Simulation summary

C12H12BN8O4PbRe (P-1) by r2SCAN+rVV10 -> average Bader volume per H atom 6.0 Å^3
Ni2Pt (C2/m, no. 12) by DFT (r2SCAN) -> average Bader volume per Ni atom 10.4 Å^3, average Bader volume per Pt atom 16.4 Å^3